{"compound": "CdBe4Te5", "space_group": "I-4, #82", "method": "the study of doping limits (r2SCAN, against HSE06's band edges)", "p-type doping limit above the VBM [eV]": -0.67, "n-type doping limit (E_CBM − E_F) [eV]": 0.93}
{"compound": "Cd4TeS3", "space_group": "I-42m, #121", "method": "the study of doping limits (r2SCAN+rVV10, against HSE06's band edges)", "p-type doping limit above the VBM [eV]": 0.04, "n-type doping limit (E_CBM − E_F) [eV]": -0.73}